When MgK2SiTe4 (#121) is calculated with r2SCAN+rVV10, the volume of the conventional unit cell (Z = 2) is 515.8 Å³.